{"formula": "AgYBaSe2S", "sg": "Cmcm, #63", "case": "calculated at 300 K", "xc": "r²SCAN+rVV10", "κ_L,a [W/(m·K)]": 3.1, "phonon thermal conductivity along b [W/(m·K)]": 1.8, "κ_L along c [W/(m·K)]": 2.6}
{"formula": "Ca4P2Te", "sg": "I-42d, #122", "case": "calculated at 600 K", "xc": "r²SCAN+rVV10", "κ_L,a [W/(m·K)]": 1.0, "phonon thermal conductivity along b [W/(m·K)]": 1.0, "κ_L along c [W/(m·K)]": 1.3}
{"formula": "Eu3GaO6", "sg": "Cmc21", "case": "at 300 K", "xc": "r2SCAN meta-GGA", "κ_L,a [W/(m·K)]": 5.0, "phonon thermal conductivity along b [W/(m·K)]": 4.3, "κ_L along c [W/(m·K)]": 6.9}
{"formula": "RhSrBaO3", "sg": "C2/m, #12", "case": "calculated at 600 K", "xc": "r2SCAN meta-GGA", "remark": "metallic, and in good metals electrons carry most of the heat; the lattice part leaves out scattering by electrons, so may be too high", "κ_L,a [W/(m·K)]": 2.3, "phonon thermal conductivity along b [W/(m·K)]": 3.5, "κ_L along c [W/(m·K)]": 1.9}